Simulation summary

wolframite-type ZnWO4 (010) (terminated by 2 O over Zn) was studied in DFT-r2SCAN, where its scalar surface stress ½ Tr f (positive if tensile) equals 1.3 N/m.